Computed values

HISS predicts that the V3Cr4(11-20) surface (No. 160) (8.1 Å thin film) has an electronic DOS in a window of about ±0.2 eV centered on the Fermi energy of 0.650 states/eV per atom.

DFT-r2SCAN gives Li2RhIn (F-43m) (on the lattice of Li2AgIn) an electronic DOS in a window of about ±0.2 eV centered on the Fermi energy of 0.385 states/eV per atom, a Fermi-surface average of vF of 7.122 10⁵ m/s, a Drude plasma energy ħω_p averaged over directions of 5.611 eV and an orientationally averaged ρλ figure of merit of 12.04 10⁻¹⁶ Ω m².

DFT (LDA) gives Ag2Al (No. 59) (-0.5% biaxial strain parallel to (001)) an electronic DOS in a window of about ±0.2 eV centered on the Fermi energy of 0.306 states/eV per atom, a strain energy per atom of 0.367 meV atom⁻¹ and a mean in-plane stress σ∥ (positive = tensile) of -0.937 GPa.

DFT-PBEsol predicts that L12 PtNi3 (No. 221) (+2% biaxial strain parallel to (110)) has an electronic DOS in a window of about ±0.2 eV centered on the Fermi energy of 1.634 states/eV per atom, a Fermi-surface average of vF of 2.501 10⁵ m/s, a spin polarization P close to the Fermi level of -65.30 %, a maximum spin magnetic moment on a single atom of 0.734 μ_B, a strain energy per atom of 12.53 meV atom⁻¹ and a mean in-plane stress σ∥ (positive = tensile) of 8.404 GPa.

LDA+SOC predicts that InRh2Si (No. 123) (using the MgRh2Si cell parameters) has an electronic DOS in a window of about ±0.2 eV centered on the Fermi energy of 0.467 states/eV per atom and a Fermi-surface average of vF of 4.284 10⁵ m/s.

r2SCAN+SOC gives NbAuAl (No. 194) an electronic DOS in a window of about ±0.2 eV centered on the Fermi energy of 0.623 states/eV per atom.

DFT-HSE06 predicts that Zr2VNi3 (R-3m) has an electronic DOS in a window of about ±0.2 eV centered on the Fermi energy of 0.826 states/eV per atom.

HSE03 gives Ni2B (No. 140) (+2% (001) biaxial strain, out-of-plane dimension fixed) an electronic DOS in a window of about ±0.2 eV centered on the Fermi energy of 0.438 states/eV per atom, a strain energy per atom of 13.30 meV atom⁻¹ and a mean in-plane stress σ∥ (positive = tensile) of 11.73 GPa.